First-principles data

SrMgAg5 intermetallic (space group #119); PET-MAD-S 1.6 (machine-learned potential); unit cell volume (Z = 2) 290.5 Å³
Pt2O3 (diplatinum trioxide) (space group #64); r2SCAN meta-GGA; unit cell volume (Z = 16) 903.2 Å³
copper tin telluride Cu3SnTe4 (space group #121); PET-OMAD-S (machine-learned potential); unit cell volume 433.3 Å³; number of formula units Z 2; volume per atom 27.08 Å³
lithium magnesium antimonide Li4MgSb2 (space group #166); r2SCAN meta-GGA; unit cell volume (hexagonal axes, 21 atoms) 422.7 Å³; volume per atom 20.13 Å³
LiBaLaHf3O9 (space group P3m1); DFT (PBE); unit cell volume (Z = 1) 213.8 Å³
manganese zirconium titanium oxide Mn2ZrTiO6 (space group #146); DFT (PBE); unit cell volume (hexagonal axes) 350.7 Å³; number of formula units Z 3
hafnium zirconium titanium nitride Hf2Zr2TiN5 (space group #71); DFT (PBEsol); unit cell volume 223.9 Å³; number of formula units Z 2
MgAlInGeO6 (space group R3); MACE-MPA-0 (machine-learned potential); unit cell volume (hexagonal axes, Z = 3) 313.7 Å³
NiSrBaSbO6 (space group #216); TM; unit cell volume (40 atoms) 500.4 Å³; volume per atom 12.51 Å³
YSi2 (yttrium disilicide) (space group #191); r2SCAN meta-GGA; unit cell volume 57.30 Å³; number of atoms in the cell 3; volume per atom 19.10 Å³
copper rhodium sulfide CuRhS2 (space group #166); SevenNet-l3i5 (machine-learned potential); unit cell volume (hexagonal axes) 220.5 Å³; number of formula units Z 3
ordered In0.5Ga0.5P0.25As0.75 (space group #160); DFT-LDA; unit cell volume (hexagonal axes) 581.8 Å³; number of atoms in the cell 24; volume per atom 24.24 Å³
Al2In2P3As (space group #42); rev-vdW-DF2; unit cell volume 770.4 Å³; number of formula units Z 4
Ni3O4 (space group Fd-3m); DFT-LDA; unit cell volume (Z = 8) 495.9 Å³; volume per atom 8.855 Å³
cesium indium selenide CsInSe (space group #129); SevenNet-0 (machine-learned potential); unit cell volume (Z = 2) 228.1 Å³
Ga2GeSe (space group #122); optB86b-vdW; unit cell volume (Z = 4) 388.3 Å³; volume per atom 24.27 Å³
lanthanum copper oxide LaCuO2 (space group #166); optB86b-vdW; unit cell volume (hexagonal axes) 432.5 Å³; number of formula units Z 6
Hf6O14C (space group #2); r2SCAN meta-GGA; unit cell volume 484.3 Å³; number of formula units Z 2
ZrSn2S4Se2 (space group #156); HSE06+D3(BJ); unit cell volume 201.5 Å³; number of atoms in the cell 9; volume per atom 22.39 Å³
potassium nickel cobalt hydride K2NiCoH6 (space group #164); DFT (PBEsol); unit cell volume 122.2 Å³; number of atoms in the cell 10
La3RuZn2 intermetallic (space group #123); HISS; unit cell volume 154.1 Å³; number of formula units Z 1
CSi3 (space group #156); r2SCAN meta-GGA; unit cell volume 177.0 Å³; number of formula units Z 3
Nb3Ag intermetallic (space group #223); DFT-LDA; unit cell volume (8 atoms) 135.8 Å³; volume per atom 16.97 Å³
In (indium metal) (space group #64); DFT (PBE); unit cell volume (8 atoms) 238.4 Å³
Ir2SnSi (space group Pmmn); r2SCAN meta-GGA; unit cell volume 134.2 Å³; number of atoms in the cell 8
zinc-blende gallium monoarsenide (space group #216); DFT (PBE); unit cell volume (8 atoms) 189.7 Å³
Cu2Sb (dicopper antimonide) (space group #129); PET-OMAD-S (machine-learned potential); unit cell volume 94.60 Å³; number of formula units Z 2
Ba4ZnCd intermetallic (space group #10); r2SCAN+D3(BJ); unit cell volume 265.3 Å³; number of formula units Z 1; volume per atom 44.21 Å³
W6Mo intermetallic (space group #12); PET-MAD-S 1.6 (machine-learned potential); unit cell volume 222.7 Å³; number of formula units Z 2
zirconium ruthenium oxide ZrRuO4 (space group #13); r2SCAN meta-GGA; unit cell volume 138.2 Å³; number of formula units Z 2; volume per atom 11.52 Å³
Li2HfO3 (lithium metahafnate) (space group #15); MACE-MPA-0 (machine-learned potential); unit cell volume 243.6 Å³; number of formula units Z 4; volume per atom 10.15 Å³
Sn2SiGe2 (space group #8); PET-OMAD-S (machine-learned potential); unit cell volume 529.2 Å³; number of formula units Z 4; volume per atom 26.46 Å³